Q: What does DFT-r2SCAN give for cubic FeRuRhGe (iron ruthenium rhodium germanide) (F-43m)?
A: The number of electrons in occupied 4s states per Ge atom is 1.3, the occupied Ge 4s band centre relative to EF is -10.59 eV, the number of electrons in occupied 4p states per Ge atom is 2.9 and the occupied Ge 4p band centre relative to EF is -5.26 eV.

Q: What does DFT-r2SCAN give for filled skutterudite NaFe4Sb12?
A: The nearest-neighbour Fe–Sb distance is 2.58 Å and the nearest-neighbour Na–Sb distance is 3.44 Å.

Q: What does r2SCAN+U give for Ba3Ti2TaO9 (P-3m1)?
A: The resistivity–mean free path product along the worst axis is 72.4 ×10⁻¹⁶ Ω m² and the degree of spin polarization of the current is 100 %.

Task: estimate the r2SCAN+rVV10 with HSE06 band edges result for C vacancy in C20H4F10O6 (P21/c) (site 4e at 0.33 0.7 0.42, in the growth that favours it most).
Answer: defect formation energy at mid-gap -0.05 eV

Q: What does DFT-r2SCAN give for orthorhombic URuS3 (uranium ruthenium sulfide) (Pnma)?
A: The n-type DOS effective mass is 6.5 m₀, the effective DOS Nc (T = 300 K) is 4.2e+20 cm^-3, the spacing of the two lowest conduction bands in the spin channel of the CBM is 0.00 eV, the hole effective mass is 3.5 m₀, the hole density-of-states effective mass is 3.4 m₀ and the effective DOS Nv (T = 300 K) is 1.6e+20 cm^-3.

Q: What does r2SCAN+rVV10 give for monoclinic Cs2Sr3I8 (cesium strontium iodide) (C2/m)?
A: The volume is 53.8 Å^3/atom.

Task: estimate the DFT-r2SCAN result for hexagonal Y3Sc3IrSi2 (yttrium scandium iridium silicide) (P-62m).
Answer: imaginary dielectric function ε2 (interband only) at 0.5 eV 28, imaginary dielectric function ε2 (interband only) at 0.75 eV 34, imaginary dielectric function ε2 (interband only) at 1 eV 38, imaginary dielectric function ε2 (interband only) at 1.25 eV 32, imaginary dielectric function ε2 (interband only) at 1.5 eV 21 and imaginary dielectric function ε2 (interband only) at 2 eV 11

Q: What does r2SCAN with HSE06 band edges give for N_{O} in reidite (ZrSiO4) (I41/a) (remark: further charges may be stable)?
A: The zero-phonon line for electron capture in charge state 0 is 3.42 eV.